First-principles data

We ran r²SCAN+U on NaCaMg$_4$Cr$_4$Si$_5$O$_{20}$(AsO$_4$) [I-4c2] and found that its cell volume is 1635 Å³, its number of formula units Z is 4 and its volume per atom is 10.22 Å³.

We ran r2SCAN on Fe$_2$Pd [I4/mmm] and found that its unit cell volume is 79.14 Å³ and its number of formula units Z is 2.

We ran PET-OMat-S (machine-learned potential) on MgSc$_3$Fe$_2$ [P4/mmm] and found that its cell volume (6 atoms) is 108.4 Å³.

When Pt$_2$Sc$_2$O$_7$ [Fd-3m] is calculated with r2SCAN, the unit cell volume is 958.3 Å³ and the number of atoms in the cell is 88.

We ran B3LYP on Pd2Si [P-62m] and found that its unit-cell volume is 132.8 Å³ and its number of formula units Z is 3.

When AgCu$_2$ [Immm] is calculated with MACE-MPA-0 (machine-learned potential), the volume of the unit cell (Z = 2) is 84.75 Å³.

We ran PBE on BaMg2As2 [I4/mmm] and found that its unit cell volume (10 atoms) is 261.4 Å³ and its volume per atom is 26.14 Å³.

When Mg$_2$PbGeAs$_4$ [I-4] is calculated with r²SCAN+D3(BJ), the unit cell volume is 423.3 Å³ and the number of formula units Z is 2.

When HgB2CSi [Pmn21] is calculated with PBEsol, the conventional cell volume is 134.9 Å³ and the number of formula units Z is 2.

We ran MACE-MPA-0 (machine-learned potential) on Ta2NbVO10 [Pm] and found that its volume of the conventional unit cell is 195.2 Å³, its number of atoms in the cell is 14 and its volume per atom is 13.94 Å³.

When Fe$_5$Zn [P4/mmm] is calculated with PET-OMat-S (machine-learned potential), the unit cell volume is 71.49 Å³, the number of formula units Z is 1 and the volume per atom is 11.91 Å³.

When SrInGaO4 [Pnma] is calculated with r2SCAN, the unit cell volume is 339.4 Å³, the number of atoms in the cell is 28 and the volume per atom is 12.12 Å³.

We ran r²SCANh on Sr$_2$MgMn$_2$P$_2$O$_2$ [I4/mmm] and found that its unit cell volume is 306.0 Å³ and its number of atoms in the cell is 18.

When Mn$_3$Ru$_3$Sn$_2$Ge [P-62m] is calculated with r2SCAN, the unit cell volume is 143.6 Å³ and the number of formula units Z is 1.

We ran PET-OMat-S (machine-learned potential) on TaNi$_2$ [Fd-3m] and found that its cell volume V is 308.0 Å³ and its number of atoms in the cell is 24.

We ran LDA on Ga$_4$AlN$_3$Sb$_2$ [R3m] and found that its cell volume V (hexagonal axes, 30 atoms) is 478.9 Å³.

We ran r2SCAN on ZrAgNi$_4$ [F-43m] and found that its cell volume is 311.4 Å³, its number of atoms in the cell is 24 and its volume per atom is 12.97 Å³.

We ran r²SCAN+SOC on LuAgSSe [R-3m] and found that its unit cell volume (hexagonal axes, 24 atoms) is 538.4 Å³.

When Ba$_4$La$_2$Cu$_6$O$_{13}$ [Fmmm] is calculated with r²SCAN+U, the unit cell volume is 1471 Å³ and the number of atoms in the cell is 100.

When W3MoO12 [P4mm] is calculated with PET-MAD-S 1.6 (machine-learned potential), the unit-cell volume is 223.8 Å³ and the number of atoms in the cell is 16.

When rock-salt SnS is calculated with r2SCAN (remark: doubtful: the cell's symmetry or starting geometry may have kept it from a lower structure), the unit-cell volume is 195.8 Å³ and the number of formula units Z is 4.

When rock-salt MgSe [Fm-3m] is calculated with vdW-DF3-opt1, the volume of the unit cell (8 atoms) is 162.3 Å³ and the volume per atom is 20.29 Å³.

When LaIn$_2$Al$_2$ [I4/mmm] is calculated with LDA, the unit-cell volume is 231.0 Å³ and the number of formula units Z is 2.

When InGaSe$_2$ [R3m] is calculated with optB88-vdW, the unit cell volume (hexagonal axes) is 344.7 Å³, the number of formula units Z is 3 and the volume per atom is 28.72 Å³.

We ran r²SCAN+rVV10 on Cs$_3$RbCr$_3$GeBr$_6$Cl$_6$ [R-3m] and found that its volume of the unit cell (hexagonal axes) is 1684 Å³ and its number of atoms in the cell is 60.

We ran r2SCAN on Sc$_2$SnGe [P2$_1$/m] and found that its unit cell volume (8 atoms) is 171.3 Å³.

We ran r2SCAN on Rb$_2$CuCl$_4$ [Cmce] and found that its unit-cell volume (28 atoms) is 800.5 Å³ and its volume per atom is 28.59 Å³.

We ran r2SCAN on ScTaRu$_2$ [Fm-3m] and found that its conventional cell volume (Z = 4) is 253.4 Å³ and its volume per atom is 15.84 Å³.

We ran r2SCAN on LiNiO$_2$ [C2/m] and found that its volume of the unit cell (8 atoms) is 66.32 Å³ and its volume per atom is 8.290 Å³.

We ran PBEsol on CoNi$_2$Fe [I-4m2] and found that its cell volume V (Z = 2) is 84.55 Å³ and its volume per atom is 10.57 Å³.

We ran r2SCAN on SiGe [P3m1] and found that its unit cell volume is 170.6 Å³ and its number of formula units Z is 4.

We ran r²SCAN+rVV10 on AlPO$_4$-34 [R-3] and found that its volume of the unit cell (hexagonal axes) is 2458 Å³, its number of atoms in the cell is 108 and its volume per atom is 22.76 Å³.